Computed values

Calculations on KNaTeO3·3H2O in P31c with DFT-r2SCAN yield an isochoric heat capacity (50 K) of 52 J/(mol K), an isochoric heat capacity (100 K) of 118 J/(mol K), an isochoric heat capacity (200 K) of 183 J/(mol K), an isochoric heat capacity (298 K) of 222 J/(mol K), an isochoric heat capacity (600 K) of 280 J/(mol K) and an isochoric heat capacity (1000 K) of 314 J/(mol K). Measurements on Ba1 O3 Ti1 (P4mm) find a heat capacity of 97.69 J/(mol K) (298 K). Calculations on Ba1 O3 Ti1 in C2/c, #15 with DFT-r2SCAN yield an isochoric heat capacity (50 K) of 22.0 J/(mol K), an isochoric heat capacity (100 K) of 48.0 J/(mol K), an isochoric heat capacity (200 K) of 81.5 J/(mol K), an isochoric heat capacity (298 K) of 99.0 J/(mol K), an isochoric heat capacity (600 K) of 116.5 J/(mol K) and an isochoric heat capacity (1000 K) of 121.5 J/(mol K). With r2SCAN+U, we obtain for Ca1 F6 Fe1 Mn1 in P4$_{2}$nm, #102 an isochoric heat capacity (50 K) of 40.5 J/(mol K), an isochoric heat capacity (100 K) of 101.7 J/(mol K), an isochoric heat capacity (200 K) of 170.1 J/(mol K), an isochoric heat capacity (298 K) of 196.2 J/(mol K), an isochoric heat capacity (600 K) of 216.9 J/(mol K) and an isochoric heat capacity (1000 K) of 221.4 J/(mol K). Calculations on Ba3 La1 O6 Rh1 in R$\bar{3}$c, #167 with DFT-r2SCAN yield an isochoric heat capacity (50 K) of 58 J/(mol K), an isochoric heat capacity (100 K) of 126 J/(mol K), an isochoric heat capacity (200 K) of 206 J/(mol K), an isochoric heat capacity (298 K) of 238 J/(mol K), an isochoric heat capacity (600 K) of 264 J/(mol K) and an isochoric heat capacity (1000 K) of 271 J/(mol K). With DFT-r2SCAN, we obtain for H4 Mg1 Ni1 Sr1 in P2$_{1}$3, #198 an isochoric heat capacity (50 K) of 22.4 J/(mol K), an isochoric heat capacity (100 K) of 48.3 J/(mol K), an isochoric heat capacity (200 K) of 79.8 J/(mol K), an isochoric heat capacity (298 K) of 101.5 J/(mol K), an isochoric heat capacity (600 K) of 138.6 J/(mol K) and an isochoric heat capacity (1000 K) of 158.2 J/(mol K). With DFT-r2SCAN, we obtain for MgSnSe2 in R-3m an isochoric heat capacity (50 K) of 46.8 J/(mol K), an isochoric heat capacity (100 K) of 77.6 J/(mol K), an isochoric heat capacity (200 K) of 93.2 J/(mol K), an isochoric heat capacity (298 K) of 96.8 J/(mol K), an isochoric heat capacity (600 K) of 98.8 J/(mol K) and an isochoric heat capacity (1000 K) of 99.6 J/(mol K). Calculations on Co1 Gd1 Si1 in P4/nmm, #129 with DFT-r2SCAN yield an isochoric heat capacity (50 K) of 17.1 J/(mol K), an isochoric heat capacity (100 K) of 39.0 J/(mol K), an isochoric heat capacity (200 K) of 60.0 J/(mol K), an isochoric heat capacity (298 K) of 67.2 J/(mol K), an isochoric heat capacity (600 K) of 72.9 J/(mol K) and an isochoric heat capacity (1000 K) of 74.1 J/(mol K). Calculations on I6 K2 Tc1 in P2$_{1}$/c, #14 with r2SCAN+rVV10 yield an isochoric heat capacity (50 K) of 138.6 J/(mol K), an isochoric heat capacity (100 K) of 192.6 J/(mol K), an isochoric heat capacity (200 K) of 215.1 J/(mol K), an isochoric heat capacity (298 K) of 220.5 J/(mol K), an isochoric heat capacity (600 K) of 223.2 J/(mol K) and an isochoric heat capacity (1000 K) of 224.1 J/(mol K).